Calculated properties

At the DFT-r2SCAN level, a Vac_Te (q = 0) center in V3Te4 [C2/m] (Wyckoff position 4i (0.11, 0, 0.45), Te-rich limit) shows an unrelaxed E_form of 2.79 eV and a total moment difference (final − initial) of 1.9 μ_B.

At the Boltzmann equation in r2SCAN+U level, NaLa4S5 [I4/m] (remark: without scattering by electrons; metallic, and in good metals electrons carry most of the heat; the lattice part leaves out scattering by electrons, so may be too high) shows a κ_lat anisotropy ratio (max/min) at 300 K from BTE calculations using r2SCAN with a Hubbard U correction of 1.55, a lattice thermal conductivity along the least conductive direction at 300 K (BTE, r2SCAN+U) of 12.14 W/m·K and an average lattice thermal conductivity at 300 K (r2SCAN+U) of 14.4 W/m·K.

According to DFT-r2SCAN, Ba2B2O5 [P-1] has an E_hull of 9 meV per atom, a cohesive energy per atom of 6.38 eV/atom and a mass per unit volume of 4.40 g/cm³.

At the DFT-r2SCAN level, Sc5Mg2Pd2Ag [P4/mbm] shows a ħω_p of 2.75 eV, a r.m.s. Fermi speed of 3.23 ×10⁵ m/s, a ρ·λ of 23.4 ×10⁻¹⁶ Ω m², a smallest intraband plasma frequency of 2.28 eV, a largest principal plasma frequency of 3.51 eV and a ρλ product along the best axis of 17.8 ×10⁻¹⁶ Ω m².

At the DFT-r2SCAN level, Sr2Ni2In3 [C2/m] shows a resistivity–mean free path product along the worst axis of 31.7 ×10⁻¹⁶ Ω m².

At the DFT-r2SCAN level, NdCoH6 [R-3m] shows a number of electrons in occupied 5d states per Nd atom of 1.8, an occupied Nd 5d band centre relative to the VBM of -2.83 eV, a number of electrons in occupied 3d states per Co atom of 7.9, an occupied Co 3d band centre relative to the VBM of -0.86 eV, a number of electrons in occupied 1s states per H atom of 1.2 and an occupied H 1s band centre relative to the VBM of -3.06 eV.

According to DFT-PBEsol, GeSi5N8 [F-43m] (at 2 GPa) has a calculated smallest direct gap of 3.491 eV.

At the r2SCAN+rVV10 level, LaSb2 [P21/c] shows a number of electrons in occupied 5d states per La atom of 2.1, an occupied La 5d band centre relative to E_F of -2.68 eV, a number of electrons in occupied 4f states per La atom of 0.2, an occupied La 4f band centre relative to E_F of -1.60 eV, a number of electrons in occupied 5s states per Sb atom of 1.6 and an occupied Sb 5s band centre relative to E_F of -9.23 eV.

At the DFT (LDA) level, a V_Zn (q = 0) center in ordered Mg0.5Zn0.5O [P63mc] (32 atoms/cell) shows a total magnetization of the cell of 1.926 μ_B and a maximum site-projected spin moment of 0.375 μ_B.

At the DFT-r2SCAN level, Zr3IrAl3 [Cmcm] shows an absorption cross section per particle volume (C_abs/V) for a small sphere immersed in water, 400 to 700 nm of 16 μm²/μm³ and an absorption cross section per particle volume (C_abs/V) for a small sphere immersed in water, 700 to 1350 nm of 5.4 μm²/μm³.

According to DFT-HSE06, a vanadium dopant on a Ti site in Ti(SeO3)2 [P21/c] has a (0/+1) CTL above the VBM of 1.35 eV, a (0/+1) CTL below the CBM of 2.68 eV, a (−1/0) CTL above the VBM of 2.48 eV and a (−1/0) CTL below the CBM of 1.55 eV.

According to DFT-r2SCAN, Ba2Rh2Sn3 [C2/m] has a bare conduction-electron plasma energy E_p of 3.34 eV, a minimum unscreened plasma energy over polarizations of 2.85 eV, a lowest plasmon frequency of 11.38 eV, a solar absorptance at zero transmittance of 50 %, a light transmittance τ_v of a 10 nm layer of 32 % and a hyperbolic window width of 0.00 eV.